Computed values

crystal; symmetry; functional; result
cubic LiGa4GeSb3; P-43m; G0W0@HSE06 with spin-orbit coupling; "E_inv (G0W0, negative for inverted bands) 0.74 eV; G0W0 class margin 0.74 eV; persistent inversion energy in the single-shot GW approximation 0.74 eV"
hexagonal LiCdBi; P63mc; G0W0@HSE06 with spin-orbit coupling; "E_inv (G0W0, negative for inverted bands) 0.16 eV; persistent inversion energy in the single-shot GW approximation 0.16 eV"